DFT results

Sn2ZnIr2RhY3 (space group Amm2) by r2SCAN meta-GGA => formation energy -0.84 eV per atom
K2HgCl4·H2O (space group Pbam) by r2SCAN meta-GGA => formation energy -1.47 eV per atom
La2GeBr2 (space group P-3m1) by RPA@r2SCAN (remark: doubtful: it includes the strain energy of another functional's geometry) => formation energy -1.70 eV per atom
GaIr2BaSi (space group P4/nmm) by r2SCAN meta-GGA => formation energy -0.69 eV per atom